First-principles data

* Sn<sub>2</sub>GeTe<sub>3</sub>Se (Cm): DFT (r2SCAN) volume of the conventional unit cell 427.0 Å³, number of atoms in the cell 14
* Sn3PtS4Se2Te2 (P1): HSE06+D3(BJ) volume of the conventional unit cell 279.3 Å³, number of atoms in the cell 12, volume per atom 23.28 Å³
* Ca2BiAsO6 (Cmc21): DFT (r2SCAN) volume of the conventional unit cell 590.7 Å³, number of formula units Z 4
* TiMg<sub>2</sub> (P6/mmm): DFT (LDA) volume of the conventional unit cell 56.68 Å³, number of formula units Z 1
* Ta<sub>2</sub>RuPtSn<sub>2</sub> (P-4m2): DFT (PBE) volume of the conventional unit cell (6 atoms) 121.4 Å³
* PtNi<sub>5</sub> (P-6m2): MS-B86bl (remark: doubtful: the cell isn't fully relaxed) volume of the conventional unit cell (6 atoms) 69.62 Å³
* AgPt2Zn (I-4m2): DFT (r2SCAN) volume of the conventional unit cell 122.7 Å³, number of atoms in the cell 8
* SrSiS3 (Pm-3m): hybrid DFT (HSE06) volume of the conventional unit cell (5 atoms) 99.24 Å³